## Fe9Ti3O16 (space group P-1)
HSE06 hybrid DFT results
sizes of the largest moments within atomic spheres (Fe): 3.80 μB